First-principles data

According to SG4, Zr2WRu3Si3 (space group Amm2, No. 38) (+3% biaxial strain in the (001) plane) has an electronic density of states near the Fermi level (within about 0.2 eV) of 0.621 states/eV per atom, an E(ε) − E(0) of 28.23 meV per atom and a ⟨σ∥⟩ (tension positive) of 9.505 GPa.